Computed values

HSE run on amorphous Si0.4286N0.5714, Fe(i) defect, average over sites (remark: this method failed its lab check in oxides; a learned potential made the glass) finished: (+/2+) thermodynamic transition level above the valence band edge = 1.80 eV, (+/2+) thermodynamic transition level below the conduction band edge = 2.41 eV, (0/+) thermodynamic transition level above the valence band edge = 2.71 eV, (0/+) thermodynamic transition level below the conduction band edge = 1.50 eV
r²SCAN+rVV10 with HSE06 band edges run on indium sesquiselenide (In2Se3) in Imm2, Cr(In) defect finished: (0/+) thermodynamic transition level above the valence band edge = 0.15 eV, (0/+) thermodynamic transition level below the conduction band edge = 0.98 eV, (-/0) thermodynamic transition level above the valence band edge = 0.79 eV, (-/0) thermodynamic transition level below the conduction band edge = 0.34 eV